Simulation summary

| Compound | Space group | Method | Result |
|---|---|---|---|
| Cs$_2$HfW$_3$O$_{12}$ | C2, No. 5 | r2SCAN | Hf quadrupolar coupling magnitude 531 MHz; highest nuclear quadrupole resonance frequency of hafnium 114 MHz |
| EuCl2·2H2O | C2/c | r2SCAN+rVV10 | O quadrupolar coupling magnitude 7.79 MHz; highest nuclear quadrupole resonance frequency of oxygen 2.10 MHz; electric field gradient V$_{zz}$ at Cl 0.95 ×10²¹ V/m²; η of the EFG at Cl 0.65; Cl quadrupolar coupling magnitude 1.88 MHz; highest nuclear quadrupole resonance frequency of chlorine 1.01 MHz |
| BaPt$_2$Ga$_4$ | Immm, No. 71 | r2SCAN | Ga quadrupolar coupling magnitude 6.52 MHz; highest nuclear quadrupole resonance frequency of gallium 3.29 MHz |
| MnAl$_2$I$_8$ | C2/m, No. 12 | r2SCAN+U+rVV10 | Al quadrupolar coupling magnitude 3.64 MHz; highest nuclear quadrupole resonance frequency of aluminum 1.01 MHz |
| NbNi4Ga | C2/m | r2SCAN | Ga quadrupolar coupling magnitude 17.5 MHz; highest nuclear quadrupole resonance frequency of gallium 8.89 MHz |
| Tl$_2$BrCl | P4/mmm, No. 123 | r2SCAN+rVV10 | Cl quadrupolar coupling magnitude 0.026 MHz; highest nuclear quadrupole resonance frequency of chlorine 0.013 MHz |
| Tl3CaMn2Cl9 | P-3m1 | r2SCAN+U+rVV10 | Mn quadrupolar coupling magnitude 1.42 MHz; highest nuclear quadrupole resonance frequency of manganese 0.426 MHz |
| CaYPdGa | Amm2, No. 38 | r2SCAN | Ga quadrupolar coupling magnitude 28.5 MHz; highest nuclear quadrupole resonance frequency of gallium 15.3 MHz |
| Zr3Ru2RhGa3 | P-62m | r2SCAN | Ru quadrupolar coupling magnitude 108 MHz; highest nuclear quadrupole resonance frequency of ruthenium 32.3 MHz; electric field gradient V$_{zz}$ at Rh 11.4 ×10²¹ V/m²; η of the EFG at Rh 0.00; electric field gradient V$_{zz}$ at Ga 3.82 ×10²¹ V/m²; η of the EFG at Ga 0.06 |
| Hf$_6$ON | P$\bar{3}$1c, No. 163 | r2SCAN | O quadrupolar coupling magnitude 0.096 MHz; highest nuclear quadrupole resonance frequency of oxygen 0.029 MHz; electric field gradient V$_{zz}$ at N -0.35 ×10²¹ V/m²; η of the EFG at N 0.00; N quadrupolar coupling magnitude 0.171 MHz; highest nuclear quadrupole resonance frequency of nitrogen 0.128 MHz |
| Co$_2$(AsO$_4$)Cl | P2$_1$/m, No. 11 | r2SCAN+U | Cl quadrupolar coupling magnitude 11.9 MHz; highest nuclear quadrupole resonance frequency of chlorine 6.21 MHz |
| Ca$_2$ScRh$_4$Sb$_3$ | P$\bar{4}$m2, No. 115 | r2SCAN | Sc quadrupolar coupling magnitude 12.3 MHz; highest nuclear quadrupole resonance frequency of scandium 2.64 MHz |
| C$_{12}$H$_{24}$Cl$_2$CuMn$_2$N$_4$O$_8$ | P$\bar{1}$, No. 2 | r2SCAN+rVV10 | Mn quadrupolar coupling magnitude 41.5 MHz; highest nuclear quadrupole resonance frequency of manganese 12.5 MHz; electric field gradient V$_{zz}$ at Cl 3.04 ×10²¹ V/m²; η of the EFG at Cl 0.78; Cl quadrupolar coupling magnitude 6.00 MHz; highest nuclear quadrupole resonance frequency of chlorine 3.29 MHz |
| CsRbSiSe$_2$S | C2/m, No. 12 | r2SCAN+rVV10 | Rb quadrupolar coupling magnitude 9.80 MHz; highest nuclear quadrupole resonance frequency of rubidium 4.90 MHz; electric field gradient V$_{zz}$ at Si -2.91 ×10²¹ V/m²; η of the EFG at Si 0.83; electric field gradient V$_{zz}$ at S -12.3 ×10²¹ V/m²; η of the EFG at S 0.56 |
| Ca3Mg3InGa2 | P-62m | r2SCAN | Mg quadrupolar coupling magnitude 3.12 MHz; highest nuclear quadrupole resonance frequency of magnesium 0.924 MHz; electric field gradient V$_{zz}$ at In 8.66 ×10²¹ V/m²; η of the EFG at In 0.00; In quadrupolar coupling magnitude 162 MHz; highest nuclear quadrupole resonance frequency of indium 26.9 MHz |
| Sr$_2$LaTaO$_6$ | P2$_1$/c, No. 14 | r2SCAN | La quadrupolar coupling magnitude 27.5 MHz; highest nuclear quadrupole resonance frequency of lanthanum 5.62 MHz; electric field gradient V$_{zz}$ at Ta 5.30 ×10²¹ V/m²; η of the EFG at Ta 0.75; Ta quadrupolar coupling magnitude 406 MHz; highest nuclear quadrupole resonance frequency of tantalum 81.8 MHz |
| NaBiZnTe$_3$ | P2$_1$/m, No. 11 | r2SCAN+rVV10 | Bi quadrupolar coupling magnitude 68.8 MHz; highest nuclear quadrupole resonance frequency of bismuth 10.8 MHz; electric field gradient V$_{zz}$ at Zn -1.69 ×10²¹ V/m²; η of the EFG at Zn 0.35; Zn quadrupolar coupling magnitude 4.98 MHz; highest nuclear quadrupole resonance frequency of zinc 1.46 MHz |
| MgV$_2$O$_2$F$_6$ | C2, No. 5 | r2SCAN+U | V quadrupolar coupling magnitude 2.72 MHz; highest nuclear quadrupole resonance frequency of vanadium 0.535 MHz; electric field gradient V$_{zz}$ at O -1.05 ×10²¹ V/m²; η of the EFG at O 0.96; O quadrupolar coupling magnitude 0.650 MHz; highest nuclear quadrupole resonance frequency of oxygen 0.173 MHz |
| CsMgSbTe$_3$ | P2$_1$/m, No. 11 | r2SCAN+rVV10 | Mg quadrupolar coupling magnitude 1.80 MHz; highest nuclear quadrupole resonance frequency of magnesium 0.483 MHz; electric field gradient V$_{zz}$ at Sb -7.39 ×10²¹ V/m²; η of the EFG at Sb 0.11; Sb quadrupolar coupling magnitude 97.0 MHz; highest nuclear quadrupole resonance frequency of antimony 29.0 MHz |
| CsNbS$_4$ | C2/c, No. 15 | r2SCAN+rVV10 | Nb quadrupolar coupling magnitude 29.3 MHz; highest nuclear quadrupole resonance frequency of niobium 4.60 MHz |
| Ba$_2$Ag$_4$Ga$_3$Al | P$\bar{4}$m2, No. 115 | r2SCAN | Al quadrupolar coupling magnitude 5.34 MHz; highest nuclear quadrupole resonance frequency of aluminum 1.60 MHz |
| ScPtCuAu | I$\bar{4}$m2, No. 119 | r2SCAN | Cu quadrupolar coupling magnitude 21.7 MHz; highest nuclear quadrupole resonance frequency of copper 10.9 MHz |
| La$_2$NiRh$_3$As$_4$ | P$\bar{4}$m2, No. 115 | r2SCAN | Ni quadrupolar coupling magnitude 1.59 MHz; highest nuclear quadrupole resonance frequency of nickel 0.797 MHz |
| ScMgZr | P4/nmm | r2SCAN | Mg quadrupolar coupling magnitude 0.209 MHz; highest nuclear quadrupole resonance frequency of magnesium 0.063 MHz; electric field gradient V$_{zz}$ at Zr 1.47 ×10²¹ V/m²; η of the EFG at Zr 0.00; Zr quadrupolar coupling magnitude 6.27 MHz; highest nuclear quadrupole resonance frequency of zirconium 1.88 MHz |
| InBrCl$_4$ | C2/c, No. 15 | r2SCAN+rVV10 | Br quadrupolar coupling magnitude 977 MHz; highest nuclear quadrupole resonance frequency of bromine 489 MHz |
| C$_{16}$H$_{12}$BrFO$_2$S | P$\bar{1}$, No. 2 | r2SCAN+rVV10 | Br quadrupolar coupling magnitude 542 MHz; highest nuclear quadrupole resonance frequency of bromine 271 MHz; electric field gradient V$_{zz}$ at F 27.2 ×10²¹ V/m²; η of the EFG at F 0.19 |
| CaCu$_2$F$_{11}$ | I4/mcm, No. 140 | r2SCAN | Cu quadrupolar coupling magnitude 58.9 MHz; highest nuclear quadrupole resonance frequency of copper 29.4 MHz |
| Sr$_2$CuO$_2$Br$_2$ | I4/mmm, No. 139 | r2SCAN+U+rVV10 | Cu quadrupolar coupling magnitude 53.4 MHz; highest nuclear quadrupole resonance frequency of copper 26.7 MHz; electric field gradient V$_{zz}$ at O 10.6 ×10²¹ V/m²; η of the EFG at O 0.30; O quadrupolar coupling magnitude 6.58 MHz; highest nuclear quadrupole resonance frequency of oxygen 1.94 MHz |
| IrPdIn$_2$ | P4/mmm, No. 123 | r2SCAN | In quadrupolar coupling magnitude 61.8 MHz; highest nuclear quadrupole resonance frequency of indium 10.3 MHz |
| Hf$_5$In$_3$B | P6$_3$/mcm, No. 193 | r2SCAN | B quadrupolar coupling magnitude 0.604 MHz; highest nuclear quadrupole resonance frequency of boron 0.302 MHz |
| Ca6Tc2N6H | R-3 | r2SCAN | Tc quadrupolar coupling magnitude 21.0 MHz; highest nuclear quadrupole resonance frequency of technetium 3.49 MHz; electric field gradient V$_{zz}$ at N -1.37 ×10²¹ V/m²; η of the EFG at N 0.38; N quadrupolar coupling magnitude 0.678 MHz; highest nuclear quadrupole resonance frequency of nitrogen 0.573 MHz |
| Mn$_2$ZrF$_8$·6H$_2$O | C2/c, No. 15 | r2SCAN+U+rVV10 | Zr quadrupolar coupling magnitude 24.0 MHz; highest nuclear quadrupole resonance frequency of zirconium 7.08 MHz |